According to r²SCAN, tetragonal La2MgInN [P4/mmm] has a shear modulus μ of 44.9 GPa, a Young's modulus E of 111 GPa, a Poisson ratio of 0.24, a theoretical density of 5.95 g cm⁻³, a K of 70.2 GPa and a Ranganathan–Ostoja-Starzewski anisotropy index of 0.82.

At the r²SCAN level, monoclinic Ca3In4Ga2As6 [C2/m] shows a shear modulus μ of 36 GPa and a Young's modulus E of 88 GPa.

According to r²SCAN, orthorhombic LaMn2Al10 [Cmcm] has a shear modulus μ of 61.8 GPa, a Young's modulus E of 149 GPa, a Poisson ratio of 0.21, a theoretical density of 3.97 g cm⁻³, a K of 85.6 GPa and a Ranganathan–Ostoja-Starzewski anisotropy index of 0.14.

At the r²SCAN level, tetragonal Cu2AlBSe4 [I-4] shows a shear modulus μ of 40 GPa and a Young's modulus E of 104 GPa.